Calculated properties

At the r2SCAN+U level, a (110) slab of orthorhombic Sr2Mn2O5 (Pbam) (outermost layer MnO, subsurface Sr) shows a magnetic moment within the atomic spheres of the uppermost Mn atoms of 3.18 μ_B.
At the r²SCAN level, the (10-10) surface of NiAs-type TiSe (P63/mmc) (ending in Se over 2 Ti) shows a magnetic moment within the atomic spheres of the uppermost Ti atoms of 1.02 μ_B.
At the r2SCAN+U level, a (131) slab of orthorhombic ferric antimonate (Cmmm) (outermost layer O, subsurface O and FeSb) shows a magnetic moment within the atomic spheres of the uppermost Fe atoms of 3.74 μ_B.
According to r²SCAN, a (010) slab of monoclinic barium hexahydroxocuprate(II) (P2_1/c) (outermost layer H, subsurface half a layer of O4H2 and BaH) has a magnetic moment within the atomic spheres of the uppermost Cu atoms of 0.64 μ_B.